## HfGeW₂Si₂ (Amm2, no. 38)
HSE06 hybrid DFT results
unit cell volume: 184.9 Å³
number of formula units Z: 2
volume per atom: 15.41 Å³

## MgBeInAsTe₂ (P6₃mc, no. 186)
r²SCAN+rVV10 results
unit cell volume: 993.2 Å³
number of formula units Z: 6